First-principles data

compound	space group	method	result
Mn₄CrTe₈	No. 12	r²SCAN+rVV10	Mn 3d projected DOS at the Fermi level (states/eV per Mn atom) 0.16; Cr 3d projected DOS at the Fermi level (states/eV per Cr atom) 0.29; Te 5s projected DOS at the Fermi level (states/eV per Te atom) 0.011; Te 5p projected DOS at the Fermi level (states/eV per Te atom) 0.40
Cs₂EuV₄O₁₂	No. 123	DFT (r2SCAN)	Eu 5d projected DOS at the Fermi level (states/eV per Eu atom) 0.052; Eu 4f projected DOS at the Fermi level (states/eV per Eu atom) 4.81; V 3d projected DOS at the Fermi level (states/eV per V atom) 0.57; O 2p projected DOS at the Fermi level (states/eV per O atom) 0.056
LiRuO₄	No. 63	DFT (r2SCAN)	Ru 4d projected DOS at the Fermi level (states/eV per Ru atom) 1.42; O 2p projected DOS at the Fermi level (states/eV per O atom) 0.58
Pd₁₃Sb₂	No. 2	DFT (r2SCAN)	Pd 4d projected DOS at the Fermi level (states/eV per Pd atom) 0.54; Sb 5s projected DOS at the Fermi level (states/eV per Sb atom) 0.14; Sb 5p projected DOS at the Fermi level (states/eV per Sb atom) 0.30
Zn₃Ga₄Al	No. 166	DFT (r2SCAN)	Zn 3d projected DOS at the Fermi level (states/eV per Zn atom) 0.011; Ga 4s projected DOS at the Fermi level (states/eV per Ga atom) 0.10; Ga 4p projected DOS at the Fermi level (states/eV per Ga atom) 0.34; Al 3p projected DOS at the Fermi level (states/eV per Al atom) 0.22
YNiGa₂	No. 63	DFT (r2SCAN)	Y 4d projected DOS at the Fermi level (states/eV per Y atom) 0.53; Ni 3d projected DOS at the Fermi level (states/eV per Ni atom) 0.29; Ga 4s projected DOS at the Fermi level (states/eV per Ga atom) 0.019; Ga 4p projected DOS at the Fermi level (states/eV per Ga atom) 0.23
Ni₅Zn	No. 189	DFT (r2SCAN)	Ni 3d projected DOS at the Fermi level (states/eV per Ni atom) 1.47; Zn 3d projected DOS at the Fermi level (states/eV per Zn atom) 0.021
TiPd₂Pt	No. 123	DFT (r2SCAN)	Ti 3d projected DOS at the Fermi level (states/eV per Ti atom) 0.61; Pd 4d projected DOS at the Fermi level (states/eV per Pd atom) 0.058; Pt 5d projected DOS at the Fermi level (states/eV per Pt atom) 0.052
Ni₄Sb	No. 74	DFT (r2SCAN)	Ni 3d projected DOS at the Fermi level (states/eV per Ni atom) 1.02; Sb 5s projected DOS at the Fermi level (states/eV per Sb atom) 0.042; Sb 5p projected DOS at the Fermi level (states/eV per Sb atom) 0.30
Cu₄VCl₆F	No. 8	r²SCAN+U	Cu 3d projected DOS at the Fermi level (states/eV per Cu atom) 0.97; V 3d projected DOS at the Fermi level (states/eV per V atom) 1.06; Cl 3p projected DOS at the Fermi level (states/eV per Cl atom) 0.19; F 2p projected DOS at the Fermi level (states/eV per F atom) 0.14
SrLaRh₂In₄	No. 38	DFT (r2SCAN)	Sr 4d projected DOS at the Fermi level (states/eV per Sr atom) 0.28; La 5d projected DOS at the Fermi level (states/eV per La atom) 0.51; La 4f projected DOS at the Fermi level (states/eV per La atom) 0.064; Rh 4d projected DOS at the Fermi level (states/eV per Rh atom) 0.38; In 5s projected DOS at the Fermi level (states/eV per In atom) 0.056; In 5p projected DOS at the Fermi level (states/eV per In atom) 0.32
Ba₃RhC₄	No. 12	DFT (r2SCAN)	Ba 5d projected DOS at the Fermi level (states/eV per Ba atom) 0.67; Rh 4d projected DOS at the Fermi level (states/eV per Rh atom) 0.15; C 2p projected DOS at the Fermi level (states/eV per C atom) 0.20
Au₂In	No. 36	DFT (r2SCAN)	Au 5d projected DOS at the Fermi level (states/eV per Au atom) 0.060; In 5s projected DOS at the Fermi level (states/eV per In atom) 0.11; In 5p projected DOS at the Fermi level (states/eV per In atom) 0.33
RhPd₃Pt₈	No. 1	DFT (r2SCAN)	Rh 4d projected DOS at the Fermi level (states/eV per Rh atom) 1.61; Pd 4d projected DOS at the Fermi level (states/eV per Pd atom) 1.11; Pt 5d projected DOS at the Fermi level (states/eV per Pt atom) 1.30
Sc6AuZn3	P21/m	DFT (r2SCAN)	Sc 3d projected DOS at the Fermi level (states/eV per Sc atom) 0.79; Au 5d projected DOS at the Fermi level (states/eV per Au atom) 0.047; Zn 3d projected DOS at the Fermi level (states/eV per Zn atom) 0.016
Hf₃Au₄Si₂	No. 189	DFT (r2SCAN)	Hf 5d projected DOS at the Fermi level (states/eV per Hf atom) 0.65; Au 5d projected DOS at the Fermi level (states/eV per Au atom) 0.091; Si 3p projected DOS at the Fermi level (states/eV per Si atom) 0.096